Calculated properties

ilmenite-type sodium manganese trichloride, -3% biaxial strain in the (11-20) plane by GGA-PBEsol → largest atomic spin magnetic moment 4.426 μ_B, strain energy 5.850 meV/atom, average in-plane normal stress (+ tensile, − compressive) -1.396 GPa
HfCoCu2Se4 (space group I-42m, tetragonal) by r²SCAN → largest atomic spin magnetic moment 2.213 μ_B
(001)-oriented scheelite gadolinium orthovanadate surface, 11.3 Å film by HSE12s → largest atomic spin magnetic moment 6.961 μ_B
V2Se3 (space group P-31c, trigonal) by HSE → largest atomic spin magnetic moment 2.050 μ_B
(10-10)-oriented CoScCs2Br6 surface (space group P-3m1, trigonal), 19.7 Å film by r²SCAN → largest atomic spin magnetic moment 1.981 μ_B
Ga2Co2S5 (space group P6_3/mmc, hexagonal), on the lattice of Fe2Ga2S5 by HSE → largest atomic spin magnetic moment 1.228 μ_B
CrCsSb2S7 (space group C2, monoclinic), spins up-up-down by PBEsol+U → largest atomic spin magnetic moment 2.878 μ_B, energy relative to the ferromagnetically initialized state 0.450 meV per Cr atom
CoTeO3 (cobalt(II) tellurite) (space group Pnma, orthorhombic), (001) slab, 10.5 Å film by HSE (remark: not the ground state; doubtful: the result may have an error that comes from the set-up or the analysis) → largest atomic spin magnetic moment 2.649 μ_B